MACE-MPA-0 (machine-learned potential) gives W6PtRh (P4/mmm) a lowest optical phonon frequency at Γ (imaginary shown as negative) of 58.54 cm⁻¹. PBEsol gives lanthanum zirconium tantalum germanide (La2ZrTaGe2) (No. 71) (lattice parameters set to La2HfZrGe2 values) a lowest optical phonon frequency at Γ (imaginary shown as negative) of 66.25 cm⁻¹. PET-OMAD-S (machine-learned potential) predicts that Hf2RuCu (Fm-3m) (+0.8% uniaxial strain along [110]) has a lowest optical phonon frequency at Γ (imaginary shown as negative) of 91.21 cm⁻¹. HISS gives barium strontium lead oxide (BaSrPb2O6) (No. 44) a lowest optical phonon frequency at Γ (imaginary shown as negative) of -47.09 cm⁻¹. PBEsol predicts that Sc3SeS2 (No. 71) has a lowest optical phonon frequency at Γ (imaginary shown as negative) of 78.88 cm⁻¹. MEAM (force field) predicts that L12 Pt3Al (-3.6% biaxial strain parallel to (001)) has a lowest optical phonon frequency at Γ (imaginary shown as negative) of 118.2 cm⁻¹. PBEsol predicts that zirconium molybdenum oxide (ZrMo2O8) (No. 15) (-0.75% axial strain in the [001] direction) has a lowest optical phonon frequency at Γ (imaginary shown as negative) of 62.99 cm⁻¹, an ε∞ (isotropic average) of 4.972 and a static refractive index n(0) averaged over directions of 2.230. LDA gives B2PAs (No. 115) (pressurized to 4 GPa) a lowest optical phonon frequency at Γ (imaginary shown as negative) of 249.6 cm⁻¹. Measurements on SiC (4H, P63mc) at ambient pressure find a thermal conductivity of 345 W/(m K) (single crystal, along c, 300 K, semi-insulating). Measurements on SiC (hexagonal (listed as wurtzite), P63mc) at ambient pressure find a thermal conductivity of 4.9 W/(cm K). Measurements on SiC (hexagonal α, P63mc) at ambient pressure find a thermal conductivity of 490 W/(m K) (single crystal, in the basal plane, 298 K). PBEsol gives 8H-SiC (pressurized to 7.5 GPa) a lowest optical phonon frequency at Γ (imaginary shown as negative) of 109.9 cm⁻¹, a Tr(κL)/3 at 300 K of 416.8 W m-1 K-1, a κ_lat ⊥ c at 300 K of 470.5 W m-1 K-1, a phonon thermal conductivity along the c-axis at 300 K of 309.5 W m-1 K-1 and a lattice thermal conductivity (κxx + κyy + κzz)/3 at 300 K with one isotope per element of 479.1 W m-1 K-1. PET-MAD-S 1.6 (machine-learned potential) gives SrIrCuZn intermetallic (No. 160) (-0.5% axial strain in the [1-100] direction) a lowest optical phonon frequency at Γ (imaginary shown as negative) of 64.82 cm⁻¹. SevenNet-l3i5 (machine-learned potential) gives Ti2FeIr2PdAl2 (No. 115) (-1% biaxial strain parallel to (001)) a lowest optical phonon frequency at Γ (imaginary shown as negative) of 39.05 cm⁻¹. PBEsol gives BaMg2Au intermetallic (No. 63) a lowest optical phonon frequency at Γ (imaginary shown as negative) of 50.50 cm⁻¹. LDA gives TiRuPtAl intermetallic (No. 216) a lowest optical phonon frequency at Γ (imaginary shown as negative) of 133.7 cm⁻¹. PBEsol gives ZrRhAl2 (Cmcm) a lowest optical phonon frequency at Γ (imaginary shown as negative) of 120.0 cm⁻¹, a dimensionless electron–phonon coupling λel-ph of 0.525 and a conduction-electron mean free path at 300 K of 4.298 nm. PBEsol gives Ru2Mo3N5 (P-6m2) a lowest optical phonon frequency at Γ (imaginary shown as negative) of -129.2 cm⁻¹. PBEsol gives Na3Li3TePo2 (No. 44) (+0.75% axial strain in the [001] direction) a lowest optical phonon frequency at Γ (imaginary shown as negative) of 41.02 cm⁻¹, an ε∞ (isotropic average) of 5.220 and a static refractive index n(0) averaged over directions of 2.285. r2SCAN gives InAl4P2Sb3 (No. 160) (pressurized to 4 GPa) a lowest optical phonon frequency at Γ (imaginary shown as negative) of 36.69 cm⁻¹. r2SCAN gives MnCuGa intermetallic (No. 194) (+1.6% biaxial strain parallel to (11-20)) a lowest optical phonon frequency at Γ (imaginary shown as negative) of 82.28 cm⁻¹. PET-OMAD-S (machine-learned potential) gives titanium hafnium molybdenum carbide (TiHfMoC3) (No. 44) a lowest optical phonon frequency at Γ (imaginary shown as negative) of 145.6 cm⁻¹. rVV10 predicts that Al2C (P63/mmc) has a lowest optical phonon frequency at Γ (imaginary shown as negative) of 90.22 cm⁻¹. HSE12s predicts that Pt2NiGa intermetallic (No. 123) (remark: doubtful: the run may have ended in a false, metastable or unconverged electronic or spin state) has a lowest optical phonon frequency at Γ (imaginary shown as negative) of 82.33 cm⁻¹. In the lab, unstrained HfO2 (phase not stated) shows a thermal conductivity of 1.73 W/(m K) (ceramic). r2SCAN predicts that HfO2 (Pca21) (+2% biaxial strain in the (100) plane) has a lowest optical phonon frequency at Γ (imaginary shown as negative) of 114.3 cm⁻¹, a Tr(κL)/3 at 300 K of 8.551 W m-1 K-1 and a lattice thermal conductivity (κxx + κyy + κzz)/3 at 300 K with one isotope per element of 8.569 W m-1 K-1. HSE06 predicts that LiRhSe2 (R-3m) has a lowest optical phonon frequency at Γ (imaginary shown as negative) of 99.24 cm⁻¹. MACE-MPA-0 (machine-learned potential) gives V2MoRh intermetallic (No. 123) a lowest optical phonon frequency at Γ (imaginary shown as negative) of 117.4 cm⁻¹. MACE-MPA-0 (machine-learned potential) gives tin titanium oxide (SnTi2O) (No. 65) a lowest optical phonon frequency at Γ (imaginary shown as negative) of 23.36 cm⁻¹. EAM (force field) predicts that TaW3Mo4 intermetallic (No. 47) (biaxially strained by +1.5% in the (100) plane, cell otherwise fixed) has a lowest optical phonon frequency at Γ (imaginary shown as negative) of 90.53 cm⁻¹.